DFT results

Within DFT (r2SCAN), tetragonal perovskite SnTiO3 is found to have a formation energy per atom of -2.46 eV per atom.
Ru4PrB4 (space group I41/acd) was studied in DFT (r2SCAN), where its unscreened Drude plasma energy equals 2.32 eV, its minimum Drude plasma frequency over polarization directions equals 1.59 eV, its lowest plasmon energy ħω_pl equals 18.95 eV, its percentage of solar radiation absorbed by an opaque slab equals 44 %, its fraction of daylight transmitted by a 10-nm-thick film equals 17 % and its energy width ΔE of the hyperbolic window equals 0.00 eV.